{"compound": "scandium protactinium bromide ScPaBr6", "space_group": "C2/m, no. 12", "method": "r2SCAN+rVV10", "conduction-band effective mass [mₑ]": 1.10}
{"compound": "K2NaH2F", "space_group": "Cm", "method": "r2SCAN", "conduction-band effective mass [mₑ]": 0.62}
{"compound": "HgBeZn2S2Se2", "space_group": "P2", "method": "r2SCAN-L", "conduction-band effective mass [mₑ]": 0.15}
{"compound": "MgMn2Hg2Te5", "space_group": "Imm2", "method": "r2SCAN+rVV10", "remark": "not the ground state", "conduction-band effective mass [mₑ]": 0.11}
{"compound": "Tl2SeCl4Br2", "space_group": "I4/mmm, no. 139", "system": "(001) biaxial strain, ε∥ = +3%, ε⊥ = 0", "method": "LDA", "conduction-band effective mass [mₑ]": 0.61}
{"compound": "C2H8N2", "space_group": "P2_1/c, no. 14", "system": "at p = 2 GPa", "method": "r2SCAN+D4", "conduction-band effective mass [mₑ]": 0.59}
{"compound": "TlAgIn2Cl8", "space_group": "R-3", "method": "r2SCAN+rVV10", "conduction-band effective mass [mₑ]": 0.82}
{"compound": "Fe4Ti2SiGe", "space_group": "P4/mmm, no. 123", "system": "superlattice, 1/1 stacking", "method": "r2SCAN", "remark": "doubtful", "conduction-band effective mass [mₑ]": 1.33}
{"compound": "InB3N4", "space_group": "Amm2, no. 38", "method": "mTASK", "conduction-band effective mass [mₑ]": 0.39}
{"compound": "iron(III) molybdate", "space_group": "P-1, no. 2", "method": "r2SCAN+U", "conduction-band effective mass [mₑ]": 37.00}
{"compound": "strontium lanthanum chromium oxide SrLa2Cr2O7", "space_group": "I4/mmm, no. 139", "method": "r2SCAN+U", "conduction-band effective mass [mₑ]": 1.10}
{"compound": "Cs4H2IBr", "space_group": "P2/m", "method": "r2SCAN+rVV10", "conduction-band effective mass [mₑ]": 0.55}
{"compound": "rubidium yttrium indium iodide RbYIn2I6", "space_group": "R3, no. 146", "method": "PBEsol", "remark": "doubtful", "conduction-band effective mass [mₑ]": 1.76}
{"compound": "MgScNO", "space_group": "Pmma, no. 51", "method": "HSE06", "remark": "doubtful", "conduction-band effective mass [mₑ]": 0.68}
{"compound": "strontium silver neptunium chloride SrAg2NpCl8", "space_group": "P-1, no. 2", "method": "r2SCAN+rVV10", "conduction-band effective mass [mₑ]": 27.00}
{"compound": "CuNiSbS3", "space_group": "P2_12_12_1, no. 19", "system": "biaxially strained by +1% in the (001) plane", "method": "PBEsol", "remark": "doubtful: the gap is so narrow that the bands may be inverted", "conduction-band effective mass [mₑ]": 0.41}
{"compound": "Mn3VCl8", "space_group": "R-3m", "method": "r2SCAN+U+rVV10", "conduction-band effective mass [mₑ]": 3.20}
{"compound": "CaMgSn2P4O16", "space_group": "C2/m", "method": "PBEsol", "conduction-band effective mass [mₑ]": 0.59}
{"compound": "Be2PN3", "space_group": "Cmc21", "method": "vdW-DF3-opt2", "conduction-band effective mass [mₑ]": 0.58}
{"compound": "C32H28CaO14PbS4", "space_group": "C2/m, no. 12", "method": "r2SCAN+rVV10", "conduction-band effective mass [mₑ]": 4.80}
{"compound": "C11H20Cl3NO3", "space_group": "P2_1, no. 4", "method": "r2SCAN+rVV10", "conduction-band effective mass [mₑ]": 41.00}
{"compound": "calcium titanium oxide CaTi2O4", "space_group": "I4_1/a, no. 88", "method": "r2SCAN+U", "conduction-band effective mass [mₑ]": 2.40}
{"compound": "potassium thallium oxide KTlO", "space_group": "C2/m, no. 12", "system": "[100] axis strained uniaxially by +0.8%", "method": "PBEsol", "conduction-band effective mass [mₑ]": 0.39}
{"compound": "silver mercury neptunium oxide Ag2HgNpO6", "space_group": "P-1, no. 2", "method": "r2SCAN", "conduction-band effective mass [mₑ]": 5.10}
{"compound": "Ga2In5P7", "space_group": "Imm2", "method": "PBEsol", "conduction-band effective mass [mₑ]": 0.06}
{"compound": "NaAlCrF6", "space_group": "Imma", "method": "r2SCAN+U", "conduction-band effective mass [mₑ]": 3.40}
{"compound": "barium gold tin selenide BaAu2SnSe4", "space_group": "I222, no. 23", "method": "r2SCAN+rVV10", "conduction-band effective mass [mₑ]": 0.45}
{"compound": "Sc4Te3SeCl4", "space_group": "Fmm2, no. 42", "method": "SG4", "conduction-band effective mass [mₑ]": 1.48}
{"compound": "Pb3Bi2S6", "space_group": "C2/m", "method": "r2SCAN+rVV10", "conduction-band effective mass [mₑ]": 0.24}
{"compound": "silver nickel chromium fluoride AgNiCrF6", "space_group": "P-31c, no. 163", "method": "r2SCAN+U", "conduction-band effective mass [mₑ]": 3.30}
{"compound": "lithium nickel scandium fluoride LiNiScF6", "space_group": "P4_2nm, no. 102", "method": "r2SCAN+U", "conduction-band effective mass [mₑ]": 6.70}
{"compound": "CaCrO3", "space_group": "P-1", "method": "r2SCAN+U", "conduction-band effective mass [mₑ]": 5.10}